Formula, Symmetry, Theory, Result
MoPt5, "Cm, no. 8", PET-OMat-S (machine-learned potential), conventional cell volume 187.0 Å³; number of atoms in the cell 12
SrAgIrGe2, I-4m2, r2SCAN-L, unit cell volume 204.3 Å³; number of formula units Z 2
SnSi3Ge4, "I2_12_12_1, no. 24", PET-MAD-S 1.6 (machine-learned potential), cell volume V 736.6 Å³; number of formula units Z 4
BaPtSb, "P-6m2, no. 187", MACE-MPA-0 (machine-learned potential), volume of the conventional unit cell (3 atoms) 91.83 Å³
LaZnSiSb, P-4m2, r2SCAN+rVV10, volume of the unit cell (16 atoms) 378.7 Å³
Sc4AgNi2Zn, "R-3m, no. 166", PET-OMat-S (machine-learned potential), "volume of the unit cell (hexagonal axes, 24 atoms) 423.7 Å³"
InBPSb, P21/m, LDA, unit cell volume 161.2 Å³; number of formula units Z 2; volume per atom 20.14 Å³
ordered PdCoSe0.5S0.5Te, "P3m1, no. 156", PBE, volume of the conventional unit cell 142.7 Å³; number of atoms in the cell 8
GeTa2Se4, C2/m, PBEsol, unit cell volume (14 atoms) 292.0 Å³
ScHf3N4, "Cmmm, no. 65", r2SCAN, unit-cell volume (16 atoms) 184.2 Å³
CsInSe3, P21/c, PBEsol, unit cell volume (20 atoms) 691.8 Å³
GeSiCSn, R3m, rev-vdW-DF2, unit cell volume (hexagonal axes) 218.0 Å³; number of formula units Z 3